r²SCAN with HSE06 band edges run on BiCuW2O8 (bismuth copper tungsten oxide) (space group #2), Eu(Bi) defect (remark: further charges may be stable; Its formation energy is below zero at every Fermi level, so either the crystal takes up this defect in bulk, or a competing phase that would limit it isn't listed) finished: transition level above valence band (0/-1) = 1.20 eV, transition level below conduction band (0/-1) = 1.15 eV
HSE run on Ca2CuIrO6 (calcium copper iridium oxide) (space group #2) finished: computed band gap = 1.65 eV
r²SCAN run on Na2Al2Si3O10·2H2O (space group Fdd2) finished: energy of formation = -2.50 eV/atom; vs measured: formation enthalpy = -5728 kJ/mol for Na2Al2Si3O10(H2O)2 (natrolite, 298 K)
r²SCAN run on BaBiO(BO3) (space group C2/m) finished: strongest infrared line = 1283 cm-1, strongest infrared line's intensity = 1626 km/mol, total infrared intensity = 4829 km/mol, highest polar longitudinal frequency = 1355 cm-1
r²SCAN run on Sc-Fe-Zn compound Sc2FeZn3 (space group #166) finished: field gradient Vzz (Zn) = -3.78 ×10²¹ V/m², field gradient's asymmetry (Zn) = 0.41, quadrupole coupling size (Zn) = 11.2 MHz, highest NQR line (Zn) = 3.25 MHz
r²SCAN+rVV10 run on Ag6Br5F (space group #156) finished: energy of formation = -0.46 eV/atom
r²SCAN run on Y-Sc-Al compound Y3ScAl8 (space group #160) finished: volume = 19.7 Å³/atom
r²SCAN+rVV10 run on Cs2LaLuS4 (cesium lanthanum lutetium sulfide) (space group #164) finished: mean electron mass = 0.62 m_e
r²SCAN run on Y8Si11 (space group Imm2) finished: electron phonon coupling lambda = 0.35, three lowest branches share of lambda = 11 %, superconducting temperature = 0.12 K, superconducting temperature anisotropic = 0.17 K, superconducting temperature by McMillan's formula = 0.14 K, superconducting temperature by Allen and Dynes formula = 0.14 K
r²SCAN+U run on O8Si2V3 (space group #7), T/K = 600 finished: lattice thermal conductivity within one 100 nm grain (a) = 5.0 W/(m K), lattice thermal conductivity within one 100 nm grain (b) = 5.0 W/(m K), lattice thermal conductivity within one 100 nm grain (c) = 5.2 W/(m K)
r²SCAN run on Y-Ag-Al compound Y3Ag2Al7 (space group #166), Va(Ag)⁰ defect, at the Ag-rich extreme finished: defect formation energy = 0.97 eV
r²SCAN+rVV10 run on Pb (001) deposited on Ta-terminated TaN (10−12) (tungsten carbide type) finished: work of separation = 2.16 J/m², work of adhesion (at most twice the metal's surface energy) = 0.93 J/m², contact angle = 0 degrees, spacing = 2.15 Å
r²SCAN run on NaCa3MgAlIr2O12 (space group I41/a) finished: magnetisation with spins free to turn = 0.04 T
r²SCAN+rVV10 run on F5O2Pb (space group #2) finished: computed band gap = 1.38 eV
r²SCAN+D3(BJ) run on Zr-Rh compound Zr8Rh (space group #139), in the Nb8Rh lattice finished: density of states within about 0.2 eV of the Fermi level = 1.109 states/eV per atom
GGA-PBEsol run on Ti-Ag-In compound TiAg2In (space group #216) finished: elastic constant C44 = 73.78 GPa, Drude plasma energy (mean over directions) = 3.625 eV, resistivity times mean free path, ρλ (mean over directions) = 13.70 10⁻¹⁶ Ω m², Poisson's ratio (Hill average) = 0.386